| Compound | Symmetry | Method | Elastic Debye temperature [K] |
|---|---|---|---|
| VRu₂Zn | Immm, no. 71 | r2SCAN meta-GGA | 434.4 |
| AgY2Sc | P4/mmm | GGA-PBEsol | 235.5 |